First-principles data

orthorhombic strontium zinc sulfide Sr2ZnS3 [#62], Sr-on-Zn antisite (SrZn), in the growth limit that most favours this defect by r²SCAN with HSE06 band edges -> formation energy with the Fermi level at midgap 2.16 eV
YTaNbIr2 [I-4m2] by DFT-r2SCAN -> bulk elastic modulus 177 GPa
P4/mmm MnGa(001) on P-4m2 Si3Ge(110) [diamond structure (100)] by r²SCAN+rVV10 -> shortest nearest-neighbour distance across the interface 2.40 Å
SrMg2P2 [P-3m1], holes by r²SCAN + spin-orbit coupling -> Seebeck coefficient S at T = 300 K and doping concentration 1e+18 cm⁻³ 558 μV/K, Seebeck coefficient S at T = 300 K and doping concentration 1e+19 cm⁻³ 362 μV/K, Seebeck coefficient S at T = 300 K and doping concentration 1e+20 cm⁻³ 185 μV/K, Seebeck coefficient S at T = 300 K and doping concentration 1e+21 cm⁻³ 58 μV/K
Hg4TeSe3 [Pmn21] by r²SCAN+rVV10 -> average Bader volume of Hg 27.9 Å^3, average Bader volume of Te 38.5 Å^3, average Bader volume of Se 31.0 Å^3
Ca26Hg(O2)27 [I4/mmm] by DFT-r2SCAN -> V/N 12.0 Å³ per atom
1T-PdS2 [P-3m1] by DFT-r2SCAN -> magnetic moment per atom 0.00 μB per atom
rhombohedral rubidium potassium tin fluoride Rb2KSnF6 [#166] by DFT-r2SCAN -> EFG V_zz (K) -0.62 ×10²¹ V/m², EFG asymmetry (K) 0.00, size of the K NMR quadrupolar coupling C_Q 0.899 MHz, highest K NQR frequency 0.450 MHz